Calculated properties

[rVV10] PtSnNb2S8 (platinum tin niobium sulfide) (Pm), two-dimensional structure, 2-layer stack: cleavage energy Ecl = 0.46 J/m²
[rVV10] Zr3TiS8 (zirconium titanium sulfide) (R-3m), two-dimensional structure, 3-layer stack: cleavage energy Ecl = 0.37 J/m²
[r2SCAN+rVV10] MnS2 (manganese sulfide) (P63mc), two-dimensional structure, 1 layer thick: cleavage energy Ecl = 0.32 J/m²
[PET-OMAD-S+D3(BJ) (machine-learned potential)] WSTe (Imm2), two-dimensional structure, 2-layer stack: cleavage energy Ecl = 0.98 J/m²
[r2SCAN+D3(BJ)] As2S2Se (P21/c), two-dimensional structure, 1 layer thick: cleavage energy Ecl = 0.32 J/m²
[rVV10] Bi5SbSe3Te6 (Cm), two-dimensional structure, 1 layer thick: cleavage energy Ecl = 0.40 J/m²
[r2SCAN+D3(BJ)] TiTe2 (titanium telluride) (R-3m), two-dimensional structure, 1 layer thick: cleavage energy Ecl = 0.38 J/m²
[PET-OMat-S+D3(BJ) (machine-learned potential)] RhTeBr (P3m1), two-dimensional structure, 2-layer stack: cleavage energy Ecl = 0.42 J/m²
[MACE-MPA-0+D3(BJ) (machine-learned potential)] GaAl2Te3 (gallium aluminum telluride) (C2/m), two-dimensional structure, 2-layer stack: cleavage energy Ecl = 0.27 J/m²
[LDA] As5P (Aem2), two-dimensional structure, 1 layer thick: cleavage energy Ecl = 0.46 J/m²
[rVV10] Sn4GeS4Se6 (Cm), two-dimensional structure, 2-layer stack: cleavage energy Ecl = 0.40 J/m²
[r2SCAN+D3(BJ)] HgB2C8N8 (P-3m1), two-dimensional structure, 2-layer stack: cleavage energy Ecl = 0.38 J/m²
[rVV10] Sn3TeSe8 (R-3m), two-dimensional structure, 2-layer stack: cleavage energy Ecl = 0.38 J/m²